Computed values

PET-OMAD-S (machine-learned potential) run on Ta4Ti3W (space group P4/mmm) finished: conventional cell volume (Z = 1) = 134.7 Å³
GFN1-xTB (tight binding) run on orthorhombic In2Al2NP3 (space group #25) finished: unit cell volume (8 atoms) = 169.1 Å³
r²SCAN run on LiP3H2 (space group P6122) finished: unit cell volume (Z = 6) = 632.2 Å³, volume per atom = 17.56 Å³
PET-MAD-S 1.6 (machine-learned potential) run on B2NP (space group I-42d) finished: cell volume = 137.9 Å³, number of atoms in the cell = 16
r²SCAN run on tetragonal Ru5Au (space group #123) finished: unit-cell volume (Z = 1) = 85.24 Å³, volume per atom = 14.21 Å³
r²SCAN run on cubic ScFeH3 (space group #221) finished: unit cell volume (5 atoms) = 38.15 Å³
PET-MAD-S 1.6 (machine-learned potential) run on orthorhombic ordered NbAs0.25P0.75 (space group #25) finished: volume of the unit cell = 131.0 Å³, number of atoms in the cell = 8
Stillinger-Weber (force field) run on rhombohedral Cd3ZnS2Te2 (space group #160) finished: unit cell volume (hexagonal axes) = 667.1 Å³, number of atoms in the cell = 24, volume per atom = 27.79 Å³
MACE-MPA-0 (machine-learned potential) run on orthorhombic CaCoSO (space group #63) finished: volume of the conventional unit cell (16 atoms) = 260.0 Å³
PBE+U run on monoclinic LaVNbO6 (space group #5) finished: unit cell volume (Z = 4) = 483.8 Å³
SevenNet-0 (machine-learned potential) run on cubic NiFe2 (space group #225) finished: conventional cell volume = 159.7 Å³, number of atoms in the cell = 12, volume per atom = 13.31 Å³
MACE-MPA-0+D3(BJ) (machine-learned potential) run on senarmontite (antimony(III) oxide) finished: cell volume V (Z = 16) = 1406 Å³, volume per atom = 17.58 Å³
MACE-MPA-0 (machine-learned potential) run on vacancy-ordered double perovskite cesium hexaiodostannate finished: volume of the unit cell = 1735 Å³, number of atoms in the cell = 36
PET-OMat-S (machine-learned potential) run on tetragonal CaCoPdGe2 (space group #119) finished: unit cell volume (Z = 2) = 179.3 Å³, volume per atom = 17.93 Å³
r²SCAN run on trigonal MoCoGaC (space group #164) finished: unit cell volume = 93.71 Å³, number of formula units Z = 2
PBEsol run on tetragonal W3Ag2Ni (space group #123) finished: conventional cell volume = 89.35 Å³, number of atoms in the cell = 6